{"compound": "GaAlN2", "space_group": "P3m1", "method": "PBEsol", "enthalpy of formation [eV atom⁻¹]": -1.07}